r²SCAN+rVV10 predicts that MgMn3Te4 in I-42m has a total magnetic moment per formula unit of 0.00 μB. GGA-PBEsol predicts that MnAl₂S₂Se₂ in #1 (remark: another spin order may be lower) has a total magnetic moment per formula unit of 5.00 μB. GGA-PBEsol gives TaB (tantalum monoboride) in #62 a total magnetic moment per formula unit of 0.00 μB. r²SCAN predicts that RhPt₁₂Sb₃ in #123 has a total magnetic moment per formula unit of 1.33 μB.